Computed values

Task: estimate the r²SCAN+rVV10 result for trigonal Mo$_{2}$SnS$_{2}$Se$_{4}$ in P3m1.
Answer: unit cell volume (9 atoms) 197.4 Å³ and volume per atom 21.94 Å³

Task: estimate the B1WC result for trigonal BaMgAu$_{2}$V$_{2}$O$_{8}$ in P$\bar{3}$.
Answer: unit cell volume 187.2 Å³ and number of atoms in the cell 14

Q: What does r²SCAN give for tetragonal In$_{2}$AlPBi$_{2}$ in I$\bar{4}$m2?
A: The volume of the conventional unit cell is 381.3 Å³ and the number of atoms in the cell is 12.

Task: estimate the r²SCAN result for tetragonal Y$_{4}$Pd$_{15}$Bi in P4/mmm.
Answer: volume of the unit cell (20 atoms) 344.0 Å³

Task: estimate the GGA-PBEsol result for SnPbSi4C3Ge3 in Cm.
Answer: conventional cell volume (Z = 2) 412.3 Å³

Task: estimate the vdW-DF-cx result for rock salt RbH in Fm$\bar{3}$m.
Answer: unit cell volume 213.1 Å³ and number of atoms in the cell 8

Q: What does PET-OMAD-S (machine-learned potential) give for Sr2SnBi2 in Immm?
A: The unit cell volume is 335.6 Å³ and the number of atoms in the cell is 10.

Q: What does PET-MAD-S 1.6 (machine-learned potential) give for LiSrP in P4/nmm?
A: The unit cell volume is 130.6 Å³, the number of formula units Z is 2 and the volume per atom is 21.77 Å³.